Calculated properties

At the r2SCAN+rVV10 level, MgSb2S4 (space group C2/m, no. 12) shows an isochoric heat capacity (50 K) of 44.8 J/(mol K), an isochoric heat capacity (100 K) of 97.3 J/(mol K), an isochoric heat capacity (200 K) of 145.6 J/(mol K), an isochoric heat capacity (298 K) of 160.3 J/(mol K), an isochoric heat capacity (600 K) of 170.8 J/(mol K) and an isochoric heat capacity (1000 K) of 172.9 J/(mol K). At the r2SCAN level, La2Pt3ZnP4 (space group P-4m2, no. 115) shows an energy above hull of 132 meV/atom, a cohesive energy of 5.06 eV/atom, a states at Fermi level of 0.21 per eV per atom, an unenhanced Sommerfeld coefficient of 5.0 mJ/(mol K²), a density of 9.65 g/cm³ and a formation energy with spin-orbit coupling of -1.054 eV/atom. At the r2SCAN level, Sc2Cu3Al5 (space group Cmc2_1, no. 36) shows an energy above hull of 20 meV/atom, a cohesive energy of 4.20 eV/atom, a states at Fermi level of 0.37 per eV per atom, an unenhanced Sommerfeld coefficient of 8.8 mJ/(mol K²) and a density of 4.37 g/cm³. At the PBEsol+DMFT level, RhPt (space group P4/mmm, no. 123) shows an electronic heat capacity coefficient γ of 9.724 mJ/(mol K²). According to r2SCAN, TiMoGe4 (space group Cmmm, no. 65) has an energy above hull of 123 meV/atom, a cohesive energy of 4.48 eV/atom, a states at Fermi level of 0.38 per eV per atom, an unenhanced Sommerfeld coefficient of 5.34 mJ/(mol K²) and a density of 7.79 g/cm³. According to r2SCAN, CaTa4O11 (space group P6_322, no. 182) has a vibrational entropy (50 K) of 21 J/(mol K), a vibrational entropy (100 K) of 78 J/(mol K), a vibrational entropy (200 K) of 203 J/(mol K), a vibrational entropy (298 K) of 310 J/(mol K), a vibrational entropy (600 K) of 546 J/(mol K) and a vibrational entropy (1000 K) of 739 J/(mol K). At the r2SCAN level, zincblende BP (space group F-43m, no. 216) shows a vibrational entropy (50 K) of 0.2 J/(mol K), a vibrational entropy (100 K) of 1.8 J/(mol K), a vibrational entropy (200 K) of 9.8 J/(mol K), a vibrational entropy (298 K) of 19.2 J/(mol K), a vibrational entropy (600 K) of 44.8 J/(mol K) and a vibrational entropy (1000 K) of 67.8 J/(mol K). As measured, it has a standard entropy of 6.4 cal/(mol K) (cubic, 298 K). At the r2SCAN level, TaRuGa (space group P-62m, no. 189) shows an energy above hull of 119 meV/atom, a cohesive energy of 6.13 eV/atom, a states at Fermi level of 0.26 per eV per atom, an unenhanced Sommerfeld coefficient of 1.86 mJ/(mol K²), a density of 12.65 g/cm³ and a formation energy with spin-orbit coupling of -0.433 eV/atom. According to r2SCAN, Fe2Al3Si3 (space group P21/c) has a vibrational entropy (50 K) of 6.4 J/(mol K), a vibrational entropy (100 K) of 33.6 J/(mol K), a vibrational entropy (200 K) of 106.4 J/(mol K), a vibrational entropy (298 K) of 168.8 J/(mol K), a vibrational entropy (600 K) of 296.0 J/(mol K) and a vibrational entropy (1000 K) of 395.2 J/(mol K). According to PBEsol, TaRu2In (space group Fm-3m, no. 225) has a lowest optical phonon at the zone centre (negative if imaginary) of 139.6 cm⁻¹, a mean linear thermal expansion coefficient at 300 K of 6.646 10⁻⁶/K, a mean Grüneisen parameter at 300 K of 1.950, a heat capacity at constant pressure at 300 K of 95.56 J/(mol K) and an entropy at 298.15 K of 129.20 J/(mol K). At the r2SCAN+rVV10, harmonic, at constant volume level, La2Ni2Zn (space group Immm, no. 71) shows a harmonic heat capacity at 298 K by r2SCAN of 121.5 J/(mol K). According to PBEsol+DMFT, TaTiN2 (space group P31m, no. 157) has an electronic heat capacity coefficient γ of 4.716 mJ/(mol K²). According to r2SCAN, SrMnHf2N4 (space group Cmcm) has an energy above hull of 24 meV/atom, a cohesive energy of 6.08 eV/atom, a states at Fermi level of 0.09 per eV per atom, an unenhanced Sommerfeld coefficient of 1.60 mJ/(mol K²), a density of 8.83 g/cm³ and a formation energy with spin-orbit coupling of -1.469 eV/atom. According to r2SCAN, La5Ga2Bi (space group I4/mcm, no. 140) has an energy above hull of 3 meV/atom, a cohesive energy of 4.16 eV/atom, a states at Fermi level of 0.71 per eV per atom, an unenhanced Sommerfeld coefficient of 13.36 mJ/(mol K²), a density of 6.80 g/cm³ and a formation energy with spin-orbit coupling of -0.700 eV/atom. At the r2SCAN level, Ti2PtSi2 (space group Immm, no. 71) shows an energy above hull of 83 meV/atom, a cohesive energy of 5.75 eV/atom, a states at Fermi level of 0.65 per eV per atom, an unenhanced Sommerfeld coefficient of 7.70 mJ/(mol K²), a density of 7.71 g/cm³ and a formation energy with spin-orbit coupling of -0.873 eV/atom. At the r2SCAN+rVV10 level, CaIn4Bi2 (space group P2_1/c, no. 14) shows an energy above hull of 114 meV/atom, a cohesive energy of 2.74 eV/atom, a states at Fermi level of 0.34 per eV per atom, an unenhanced Sommerfeld coefficient of 5.60 mJ/(mol K²), a density of 7.34 g/cm³ and a formation energy with spin-orbit coupling of -0.183 eV/atom. According to r2SCAN, FePt9Zn2 (space group P4/mmm, no. 123) has an energy above hull of 0.0 meV/atom, a cohesive energy of 5.25 eV/atom, a states at Fermi level of 0.78 per eV per atom, an unenhanced Sommerfeld coefficient of 22.2 mJ/(mol K²), a density of 18.26 g/cm³ and a formation energy with spin-orbit coupling of -0.327 eV/atom. At the r2SCAN level, CaCuGa (space group Pnma, no. 62) shows an energy above hull of 0.0 meV/atom, a cohesive energy of 3.32 eV/atom, a states at Fermi level of 0.41 per eV per atom, an unenhanced Sommerfeld coefficient of 2.91 mJ/(mol K²) and a density of 4.97 g/cm³. According to PET-OMat, harmonic, on a structure that the potential relaxed and DFT didn't, LaFe4Si2 (space group P63/mmc) has a ratio of the lowest phonon gap's upper edge to its lower (1 if there is no gap) by a learned potential of 1.13, a zero-point energy by a learned potential of 40.6 meV per atom and a vibrational entropy at 298 K by a learned potential of 189.0 J/(mol K). According to r2SCAN+U, BaNi2Sn2O7 (space group I4/mmm, no. 139) has a vibrational entropy (50 K) of 13 J/(mol K), a vibrational entropy (100 K) of 60 J/(mol K), a vibrational entropy (200 K) of 163 J/(mol K), a vibrational entropy (298 K) of 251 J/(mol K), a vibrational entropy (600 K) of 436 J/(mol K) and a vibrational entropy (1000 K) of 583 J/(mol K). According to r2SCAN+rVV10, o-SiP2 (space group Pnma, no. 62) has an isochoric heat capacity (50 K) of 9.0 J/(mol K), an isochoric heat capacity (100 K) of 24.9 J/(mol K), an isochoric heat capacity (200 K) of 48.9 J/(mol K), an isochoric heat capacity (298 K) of 60.3 J/(mol K), an isochoric heat capacity (600 K) of 70.8 J/(mol K) and an isochoric heat capacity (1000 K) of 73.2 J/(mol K). At the r2SCAN level, La5RuGe2 (space group Pbam) shows an energy above hull of 11 meV/atom, a cohesive energy of 4.93 eV/atom, a states at Fermi level of 0.83 per eV per atom, an unenhanced Sommerfeld coefficient of 15.68 mJ/(mol K²) and a density of 6.76 g/cm³. According to r2SCAN, Sr3Pt4Sn4 (space group I-43m) has an energy above hull of 87 meV/atom, a cohesive energy of 4.55 eV/atom, a states at Fermi level of 0.63 per eV per atom, an unenhanced Sommerfeld coefficient of 16.3 mJ/(mol K²), a density of 8.78 g/cm³ and a formation energy with spin-orbit coupling of -0.789 eV/atom. At the r2SCAN level, Fe2Pd5Pt5 (space group C2/m, no. 12) shows an energy above hull of 6 meV/atom, a cohesive energy of 5.04 eV/atom, a states at Fermi level of 0.70 per eV per atom, an unenhanced Sommerfeld coefficient of 19.8 mJ/(mol K²), a density of 15.22 g/cm³ and a formation energy with spin-orbit coupling of -0.182 eV/atom. At the r2SCAN+U level, GaCrMoO6 (space group P4_2nm, no. 102) shows a vibrational entropy (50 K) of 5.4 J/(mol K), a vibrational entropy (100 K) of 26.1 J/(mol K), a vibrational entropy (200 K) of 86.4 J/(mol K), a vibrational entropy (298 K) of 144.9 J/(mol K), a vibrational entropy (600 K) of 276.3 J/(mol K) and a vibrational entropy (1000 K) of 384.3 J/(mol K). At the r2SCAN level, CaIrO4 (space group P2_1, no. 4) shows a vibrational entropy (50 K) of 7.2 J/(mol K), a vibrational entropy (100 K) of 28.2 J/(mol K), a vibrational entropy (200 K) of 75.6 J/(mol K), a vibrational entropy (298 K) of 116.4 J/(mol K), a vibrational entropy (600 K) of 206.4 J/(mol K) and a vibrational entropy (1000 K) of 279.0 J/(mol K). According to a learned potential, harmonic, at constant volume, on a structure that the potential relaxed and DFT didn't, MgGa2Se2S2 (space group R-3m, no. 166) has a harmonic heat capacity at 298 K by a learned potential of 158.9 J/(mol K). According to r2SCAN, CaMg4Ga2 (space group P4_2/mnm, no. 136) has an energy above hull of 16 meV/atom, a cohesive energy of 2.33 eV/atom, a states at Fermi level of 0.44 per eV per atom, an unenhanced Sommerfeld coefficient of 7.28 mJ/(mol K²) and a density of 2.92 g/cm³. According to PBEsol, W3Al (space group Pm-3n) has a lowest optical phonon at the zone centre (negative if imaginary) of 126.0 cm⁻¹, a mean linear thermal expansion coefficient at 300 K of 5.429 10⁻⁶/K, a mean Grüneisen parameter at 300 K of 1.746, a heat capacity at constant pressure at 300 K of 93.16 J/(mol K) and an entropy at 298.15 K of 119.36 J/(mol K). At the PBEsol+DMFT level, CsCrTeO6 (space group P312) (at 5 GPa) shows an electronic heat capacity coefficient γ of 46.818 mJ/(mol K²). At the r2SCAN level, Mn2FePt (space group I-4m2) shows an energy above hull of 99 meV/atom, a cohesive energy of 4.53 eV/atom, a states at Fermi level of 0.51 per eV per atom, an unenhanced Sommerfeld coefficient of 4.84 mJ/(mol K²), a density of 10.86 g/cm³ and a formation energy with spin-orbit coupling of -0.327 eV/atom. According to r2SCAN+rVV10, melt-quenched amorphous SiO2–Li2O–Y2O3 (71.8 mol% SiO2, 18.6 mol% Li2O, 9.6 mol% Y2O3) (remark: a learned potential made the glass) has a vibrational entropy at 300 K of 1.88 k_B per atom and a zero-point energy of 91.5 meV/atom.